{"compound": "Rb3Sc(AsO4)2", "space_group": "P-3m1", "method": "r²SCAN", "m_h* (ab plane) [m_e]": 6.8, "effective mass of holes in the c direction [m_e]": 3.1}
{"compound": "Sb2S3", "space_group": "R-3m", "method": "r2SCAN+rVV10", "m_h* (ab plane) [m_e]": 0.59, "effective mass of holes in the c direction [m_e]": 0.55}
{"compound": "C12H32N2O9", "space_group": "C2", "method": "r2SCAN+rVV10", "m_h* (∥ a) [m_e]": 8.3, "m_h* (∥ b) [m_e]": 15}
{"compound": "NiGa(BO3)2", "space_group": "#2", "method": "r2SCAN+U", "m_h* (11° from b) [m_e]": 2.0, "m_h* (10° from c) [m_e]": 3.0, "hole effective mass at 2° from the normal to the bc plane [m_e]": 6.7}
{"compound": "Sr4GeP4", "space_group": "#137", "method": "r2SCAN+rVV10", "m_h* (ab plane) [m_e]": 0.78, "effective mass of holes in the c direction [m_e]": 3.6}
{"compound": "K2Y2NpS6", "space_group": "C2/m", "method": "r2SCAN+rVV10", "m_h* (∥ a) [m_e]": 3.8, "m_h* (∥ b) [m_e]": 33}
{"compound": "Cu2O", "space_group": "#141", "method": "r²SCAN", "m_h* (ab plane) [m_e]": 2.6, "effective mass of holes in the c direction [m_e]": 3.0, "experiment": "Cu2O (Pn-3m): hole mass 0.56 m_e, hole mass 0.58 m_e (cyclotron resonance)"}
{"compound": "GdAlO3", "space_group": "#167", "method": "r²SCAN", "m_h* (ab plane) [m_e]": 2.2, "effective mass of holes in the c direction [m_e]": 1.1}
{"compound": "RbYVBr6", "space_group": "#163", "method": "r2SCAN+U+rVV10", "m_h* (ab plane) [m_e]": 40}
{"compound": "GdMo5O8", "space_group": "#14", "method": "r2SCAN+U", "m_h* (∥ b) [m_e]": 1.8, "m_h* (∥ a) [m_e]": 8.4}
{"compound": "Rb2DyErSe4", "space_group": "P2/m", "method": "r2SCAN+rVV10", "m_h* (∥ a) [m_e]": 0.50, "m_h* (∥ b) [m_e]": 0.50, "effective mass of holes along c* [m_e]": 3.5}
{"compound": "BiBrCl2", "space_group": "Cm", "method": "r2SCAN+rVV10", "hole effective mass m_h* at 14° to the [10−1] axis [m_e]": 1.3, "hole effective mass m_h* at 10° to the [101] axis [m_e]": 2.0, "m_h* (∥ b) [m_e]": 3.2}
{"compound": "Rb3Dy2ErS6", "space_group": "C2/m", "method": "r2SCAN+rVV10", "m_h* (∥ b) [m_e]": 0.64, "m_h* (∥ a) [m_e]": 0.64, "effective mass of holes along c* [m_e]": 4.5}
{"compound": "K4CdP2", "space_group": "#166", "method": "r2SCAN+rVV10", "m_h* (ab plane) [m_e]": 2.7, "effective mass of holes in the c direction [m_e]": 14}
{"compound": "Cs2Rb2V2O7", "space_group": "#12", "method": "r²SCAN", "m* of holes at 6° from the a-axis [m_e]": 7.2, "m_h* (∥ b) [m_e]": 16}
{"compound": "Sr2AlVO5", "space_group": "Ima2", "method": "r2SCAN+U", "effective mass of holes in the c direction [m_e]": 7.6, "m_h* (∥ b) [m_e]": 20}
{"compound": "AgZnNiF6", "space_group": "#15", "method": "r2SCAN+U", "m_h* (∥ b) [m_e]": 3.6, "[101] hole mass [m_e]": 5.1, "m* of holes at 27° from the a-axis [m_e]": 8.8}
{"compound": "NdYBr3", "space_group": "#12", "method": "r2SCAN+rVV10", "m_h* (∥ b) [m_e]": 1.4, "m_h* (∥ a) [m_e]": 3.6}
{"compound": "Ba3BP3O12", "space_group": "#73", "method": "r²SCAN", "m_h* (∥ b) [m_e]": 5.1, "m_h* (∥ a) [m_e]": 23}
{"compound": "Gd2GeBr2", "space_group": "P-3m1", "method": "r2SCAN+rVV10", "m_h* (ab plane) [m_e]": 1.0, "effective mass of holes in the c direction [m_e]": 23}
{"compound": "beta-CaP2O6", "method": "r²SCAN", "effective mass of holes in the c direction [m_e]": 4.0, "m_h* (∥ b) [m_e]": 18}
{"compound": "C4H12Cl2CuN20", "space_group": "#104", "method": "r2SCAN+rVV10", "effective mass of holes in the c direction [m_e]": 0.52}
{"compound": "BaAl2Ge2O8", "space_group": "#14", "method": "r²SCAN", "effective mass of holes in the c direction [m_e]": 11, "m_h* (∥ b) [m_e]": 24, "m_h* (∥ a) [m_e]": 28}
{"compound": "SrMg14VO16", "space_group": "#47", "method": "r2SCAN+U", "effective mass of holes in the c direction [m_e]": 18}